We ran DFT (r2SCAN) on Mn6PdAu2 in Fmmm, No. 69 and found that its net magnetic moment is 0.00 μB per formula unit.